| formula | symmetry | method | volume [Å³/atom] |
|---|---|---|---|
| In3Ga2Sb5 | C2, No. 5 | r²SCAN+rVV10 | 32.0 |
| Ga4Ge4TeS3 | Pm | LDA | 23.2 |